DFT results

- Nb2PdS6 (space group C2/m, #12), valence-band holes: HSE06+SOC thermoelectric power at 900 K and a carrier density of 1e+18 cm⁻³ 2 uV/K, thermoelectric power at 900 K and a carrier density of 1e+19 cm⁻³ 6 uV/K, thermoelectric power at 900 K and a carrier density of 1e+20 cm⁻³ 44 uV/K, thermoelectric power at 900 K and a carrier density of 1e+21 cm⁻³ 36 uV/K
- RbSn2Cl5 (space group I4/mcm, #140), n-type carriers: r2SCAN+SOC thermoelectric power at 900 K and a carrier density of 1e+18 cm⁻³ -676 uV/K, thermoelectric power at 900 K and a carrier density of 1e+19 cm⁻³ -478 uV/K, thermoelectric power at 900 K and a carrier density of 1e+20 cm⁻³ -287 uV/K, thermoelectric power at 900 K and a carrier density of 1e+21 cm⁻³ -137 uV/K
- BiInS3 (space group Pnma, #62), n-type carriers: HSE06+SOC thermoelectric power at 900 K and a carrier density of 1e+18 cm⁻³ -576 uV/K, thermoelectric power at 900 K and a carrier density of 1e+19 cm⁻³ -378 uV/K, thermoelectric power at 900 K and a carrier density of 1e+20 cm⁻³ -191 uV/K, thermoelectric power at 900 K and a carrier density of 1e+21 cm⁻³ -61 uV/K
- Th2AlH4 (space group I4/mcm), electrons: HSE06+SOC thermoelectric power at 900 K and a carrier density of 1e+18 cm⁻³ 7 uV/K, thermoelectric power at 900 K and a carrier density of 1e+19 cm⁻³ 7 uV/K, thermoelectric power at 900 K and a carrier density of 1e+20 cm⁻³ 7 uV/K, thermoelectric power at 900 K and a carrier density of 1e+21 cm⁻³ 4 uV/K
- BaTi5O11 (space group P21/c), holes: HSE06 thermoelectric power at 900 K and a carrier density of 1e+18 cm⁻³ 779 uV/K, thermoelectric power at 900 K and a carrier density of 1e+19 cm⁻³ 581 uV/K, thermoelectric power at 900 K and a carrier density of 1e+20 cm⁻³ 383 uV/K, thermoelectric power at 900 K and a carrier density of 1e+21 cm⁻³ 189 uV/K
- Cd5Te4S (space group R3m, #160), valence-band holes: HSE06+SOC thermoelectric power at 900 K and a carrier density of 1e+18 cm⁻³ 502 uV/K, thermoelectric power at 900 K and a carrier density of 1e+19 cm⁻³ 338 uV/K, thermoelectric power at 900 K and a carrier density of 1e+20 cm⁻³ 176 uV/K, thermoelectric power at 900 K and a carrier density of 1e+21 cm⁻³ 84 uV/K
- Au3AsS3 (space group R3c), holes: r2SCAN+SOC thermoelectric power at 900 K and a carrier density of 1e+18 cm⁻³ 780 uV/K, thermoelectric power at 900 K and a carrier density of 1e+19 cm⁻³ 583 uV/K, thermoelectric power at 900 K and a carrier density of 1e+20 cm⁻³ 386 uV/K, thermoelectric power at 900 K and a carrier density of 1e+21 cm⁻³ 202 uV/K
- MgGa2SnO6 (space group R3, #146), n-type carriers: r2SCAN+SOC thermoelectric power at 900 K and a carrier density of 1e+18 cm⁻³ -471 uV/K, thermoelectric power at 900 K and a carrier density of 1e+19 cm⁻³ -277 uV/K, thermoelectric power at 900 K and a carrier density of 1e+20 cm⁻³ -110 uV/K
- cadmium hydroxychloride (Cd(OH)Cl) (space group P63mc, #186), n-type carriers: r2SCAN+SOC thermoelectric power at 900 K and a carrier density of 1e+18 cm⁻³ -493 uV/K, thermoelectric power at 900 K and a carrier density of 1e+19 cm⁻³ -298 uV/K, thermoelectric power at 900 K and a carrier density of 1e+20 cm⁻³ -124 uV/K
- K2PdCl4 (space group P4/mmm), holes: HSE06+SOC thermoelectric power at 900 K and a carrier density of 1e+18 cm⁻³ 828 uV/K, thermoelectric power at 900 K and a carrier density of 1e+19 cm⁻³ 629 uV/K, thermoelectric power at 900 K and a carrier density of 1e+20 cm⁻³ 430 uV/K, thermoelectric power at 900 K and a carrier density of 1e+21 cm⁻³ 229 uV/K
- Mg5ZnO6 (space group C2/m, #12), n-type carriers: r2SCAN+SOC thermoelectric power at 900 K and a carrier density of 1e+18 cm⁻³ -504 uV/K, thermoelectric power at 900 K and a carrier density of 1e+19 cm⁻³ -308 uV/K, thermoelectric power at 900 K and a carrier density of 1e+20 cm⁻³ -133 uV/K
- C8H4N4O2Pb (space group C2221), holes: r2SCAN+SOC thermoelectric power at 900 K and a carrier density of 1e+18 cm⁻³ 778 uV/K, thermoelectric power at 900 K and a carrier density of 1e+19 cm⁻³ 580 uV/K, thermoelectric power at 900 K and a carrier density of 1e+20 cm⁻³ 381 uV/K, thermoelectric power at 900 K and a carrier density of 1e+21 cm⁻³ 179 uV/K
- scheelite-type praseodymium arsenate, n-type carriers: HSE06 thermoelectric power at 900 K and a carrier density of 1e+18 cm⁻³ -767 uV/K, thermoelectric power at 900 K and a carrier density of 1e+19 cm⁻³ -569 uV/K, thermoelectric power at 900 K and a carrier density of 1e+20 cm⁻³ -372 uV/K, thermoelectric power at 900 K and a carrier density of 1e+21 cm⁻³ -181 uV/K
- CdC7H2O6·3H2O (space group P1), holes: r2SCAN+SOC thermoelectric power at 900 K and a carrier density of 1e+18 cm⁻³ 802 uV/K, thermoelectric power at 900 K and a carrier density of 1e+19 cm⁻³ 604 uV/K, thermoelectric power at 900 K and a carrier density of 1e+20 cm⁻³ 405 uV/K, thermoelectric power at 900 K and a carrier density of 1e+21 cm⁻³ 207 uV/K
- Mg3WO6 (space group R-3, #148), n-type carriers: r2SCAN+SOC (remark: The electrons are so heavy that they may hop rather than move in bands, which the calculation assumes) thermoelectric power at 900 K and a carrier density of 1e+18 cm⁻³ -846 uV/K, thermoelectric power at 900 K and a carrier density of 1e+19 cm⁻³ -648 uV/K, thermoelectric power at 900 K and a carrier density of 1e+20 cm⁻³ -449 uV/K, thermoelectric power at 900 K and a carrier density of 1e+21 cm⁻³ -250 uV/K
- KH4C2PO6 (space group P21, #4), n-type carriers: HSE06+SOC (remark: The electrons are so heavy that they may hop rather than move in bands, which the calculation assumes) thermoelectric power at 900 K and a carrier density of 1e+18 cm⁻³ -801 uV/K, thermoelectric power at 900 K and a carrier density of 1e+19 cm⁻³ -603 uV/K, thermoelectric power at 900 K and a carrier density of 1e+20 cm⁻³ -404 uV/K, thermoelectric power at 900 K and a carrier density of 1e+21 cm⁻³ -201 uV/K
- RbNaLi6Si2O8 (space group C2/m, #12), valence-band holes: r2SCAN+SOC (remark: The holes are so heavy that they may hop rather than move in bands, which the calculation assumes) thermoelectric power at 900 K and a carrier density of 1e+18 cm⁻³ 817 uV/K, thermoelectric power at 900 K and a carrier density of 1e+19 cm⁻³ 619 uV/K, thermoelectric power at 900 K and a carrier density of 1e+20 cm⁻³ 420 uV/K, thermoelectric power at 900 K and a carrier density of 1e+21 cm⁻³ 222 uV/K
- Cs2PbO3 (space group Cmcm), electrons: HSE06+SOC thermoelectric power at 900 K and a carrier density of 1e+18 cm⁻³ -549 uV/K, thermoelectric power at 900 K and a carrier density of 1e+19 cm⁻³ -353 uV/K, thermoelectric power at 900 K and a carrier density of 1e+20 cm⁻³ -171 uV/K, thermoelectric power at 900 K and a carrier density of 1e+21 cm⁻³ -57 uV/K
- BaAgInF6 (space group P312, #149), n-type carriers: r2SCAN+SOC thermoelectric power at 900 K and a carrier density of 1e+18 cm⁻³ -569 uV/K, thermoelectric power at 900 K and a carrier density of 1e+19 cm⁻³ -371 uV/K, thermoelectric power at 900 K and a carrier density of 1e+20 cm⁻³ -184 uV/K
- LiIn(IO3)4 (space group P-1, #2), valence-band holes: r2SCAN+SOC (remark: The holes are so heavy that they may hop rather than move in bands, which the calculation assumes) thermoelectric power at 900 K and a carrier density of 1e+18 cm⁻³ 801 uV/K, thermoelectric power at 900 K and a carrier density of 1e+19 cm⁻³ 602 uV/K, thermoelectric power at 900 K and a carrier density of 1e+20 cm⁻³ 404 uV/K, thermoelectric power at 900 K and a carrier density of 1e+21 cm⁻³ 210 uV/K
- ZrSe3 (space group P21/m), holes: r2SCAN+SOC (remark: The undoped crystal's own electrons and holes change the coefficient by 10 μV/K or more up to 10¹⁸ per cm³ at 600 K and up to 10¹⁹ at 900 K, and the second set's often at heavier doping and lower temperature too. Those values, of which some even have their sign reversed, hang on the gap, and on giving electrons and holes the same relaxation time. r2SCAN usually makes a gap too narrow. HSE06 gives these bands a gap of 0.93 eV) thermoelectric power at 900 K and a carrier density of 1e+18 cm⁻³ -186 uV/K, thermoelectric power at 900 K and a carrier density of 1e+19 cm⁻³ 74 uV/K, thermoelectric power at 900 K and a carrier density of 1e+20 cm⁻³ 261 uV/K, thermoelectric power at 900 K and a carrier density of 1e+21 cm⁻³ 108 uV/K
- KCuZrSe3 (space group Cmcm, #63), n-type carriers: HSE06+SOC thermoelectric power at 900 K and a carrier density of 1e+18 cm⁻³ -483 uV/K, thermoelectric power at 900 K and a carrier density of 1e+19 cm⁻³ -506 uV/K, thermoelectric power at 900 K and a carrier density of 1e+20 cm⁻³ -311 uV/K, thermoelectric power at 900 K and a carrier density of 1e+21 cm⁻³ -112 uV/K
- C3H11AlOSi (space group C2/c, #15), n-type carriers: HSE06+SOC thermoelectric power at 900 K and a carrier density of 1e+18 cm⁻³ -647 uV/K, thermoelectric power at 900 K and a carrier density of 1e+19 cm⁻³ -448 uV/K, thermoelectric power at 900 K and a carrier density of 1e+20 cm⁻³ -253 uV/K, thermoelectric power at 900 K and a carrier density of 1e+21 cm⁻³ -71 uV/K
- AgCd2GaO4 (space group I-42m), holes: r2SCAN+SOC (remark: The undoped crystal's own electrons and holes change the coefficient by 10 μV/K or more up to 10²⁰ per cm³ at 300 K, up to 10²¹ at 600 K and up to 10²¹ at 900 K, and the second set's often at heavier doping and lower temperature too. Those values, of which some even have their sign reversed, hang on the overlap, and on giving electrons and holes the same relaxation time. r2SCAN can close a real gap. HSE06 gives these bands a gap of 1.07 eV) thermoelectric power at 900 K and a carrier density of 1e+18 cm⁻³ -65 uV/K, thermoelectric power at 900 K and a carrier density of 1e+19 cm⁻³ -63 uV/K, thermoelectric power at 900 K and a carrier density of 1e+20 cm⁻³ -36 uV/K, thermoelectric power at 900 K and a carrier density of 1e+21 cm⁻³ 143 uV/K
- trigonal lithium hexafluorozirconate, n-type carriers: r2SCAN+SOC (remark: The electrons are so heavy that they may hop rather than move in bands, which the calculation assumes) thermoelectric power at 900 K and a carrier density of 1e+18 cm⁻³ -920 uV/K, thermoelectric power at 900 K and a carrier density of 1e+19 cm⁻³ -722 uV/K, thermoelectric power at 900 K and a carrier density of 1e+20 cm⁻³ -524 uV/K, thermoelectric power at 900 K and a carrier density of 1e+21 cm⁻³ -325 uV/K
- Sr5As4 (space group Cmce, #64), n-type carriers: r2SCAN+SOC (remark: The undoped crystal's own electrons and holes change the coefficient by 10 μV/K or more up to 10¹⁸ per cm³ at 600 K and up to 10¹⁹ at 900 K, and the second set's often at heavier doping and lower temperature too. Those values hang on the gap, and on giving electrons and holes the same relaxation time. r2SCAN usually makes a gap too narrow. HSE06 gives these bands a gap of 1.03 eV) thermoelectric power at 900 K and a carrier density of 1e+18 cm⁻³ -54 uV/K, thermoelectric power at 900 K and a carrier density of 1e+19 cm⁻³ -318 uV/K, thermoelectric power at 900 K and a carrier density of 1e+20 cm⁻³ -368 uV/K, thermoelectric power at 900 K and a carrier density of 1e+21 cm⁻³ -172 uV/K
- Mg2ZnSe2S (space group Cmc21), holes: HSE06+SOC thermoelectric power at 900 K and a carrier density of 1e+18 cm⁻³ 716 uV/K, thermoelectric power at 900 K and a carrier density of 1e+19 cm⁻³ 518 uV/K, thermoelectric power at 900 K and a carrier density of 1e+20 cm⁻³ 324 uV/K, thermoelectric power at 900 K and a carrier density of 1e+21 cm⁻³ 150 uV/K
- AgZnInTe3 (space group Cm, #8), n-type carriers: HSE06+SOC thermoelectric power at 900 K and a carrier density of 1e+18 cm⁻³ -371 uV/K, thermoelectric power at 900 K and a carrier density of 1e+19 cm⁻³ -202 uV/K, thermoelectric power at 900 K and a carrier density of 1e+20 cm⁻³ -129 uV/K
- CsLiSO3·2H2O (space group Cm), electrons: r2SCAN+SOC thermoelectric power at 900 K and a carrier density of 1e+18 cm⁻³ -732 uV/K, thermoelectric power at 900 K and a carrier density of 1e+19 cm⁻³ -534 uV/K, thermoelectric power at 900 K and a carrier density of 1e+20 cm⁻³ -336 uV/K, thermoelectric power at 900 K and a carrier density of 1e+21 cm⁻³ -146 uV/K
- RbSmSe2 (space group R-3m, #166), n-type carriers: r2SCAN+SOC thermoelectric power at 900 K and a carrier density of 1e+18 cm⁻³ -678 uV/K, thermoelectric power at 900 K and a carrier density of 1e+19 cm⁻³ -480 uV/K, thermoelectric power at 900 K and a carrier density of 1e+20 cm⁻³ -286 uV/K, thermoelectric power at 900 K and a carrier density of 1e+21 cm⁻³ -117 uV/K
- MgP4 (space group P21/c), holes: HSE06+SOC thermoelectric power at 900 K and a carrier density of 1e+18 cm⁻³ 683 uV/K, thermoelectric power at 900 K and a carrier density of 1e+19 cm⁻³ 492 uV/K, thermoelectric power at 900 K and a carrier density of 1e+20 cm⁻³ 301 uV/K, thermoelectric power at 900 K and a carrier density of 1e+21 cm⁻³ 125 uV/K
- BaSrZnP2 (space group Cmc21, #36), valence-band holes: HSE06+SOC thermoelectric power at 900 K and a carrier density of 1e+18 cm⁻³ 656 uV/K, thermoelectric power at 900 K and a carrier density of 1e+19 cm⁻³ 460 uV/K, thermoelectric power at 900 K and a carrier density of 1e+20 cm⁻³ 273 uV/K, thermoelectric power at 900 K and a carrier density of 1e+21 cm⁻³ 112 uV/K